## IrRhCoAl3(110) slab in No. 99, d_slab = 8.3 Å
PBEsol+DMFT results
γ: 11.214 mJ/(mol K²)

## AuVO2 in No. 166, at a pressure of 15 GPa
PBEsol+DMFT results
γ: 11.572 mJ/(mol K²)